ZnHfO<sub>3</sub> in R3c | TASK | computed TASK lowest direct band gap minus fundamental band gap: 0.00 eV
ZnSn<sub>2</sub>O<sub>3</sub> in Imm2 | TASK | computed TASK lowest direct band gap minus fundamental band gap: 0.06 eV
Ca<sub>3</sub>HfSn<sub>2</sub>N<sub>6</sub> in P-3m1 | TASK | computed TASK lowest direct band gap minus fundamental band gap: 0.49 eV
Rb<sub>2</sub>PtC<sub>2</sub> in P-3m1 | TASK | computed TASK lowest direct band gap minus fundamental band gap: 0.00 eV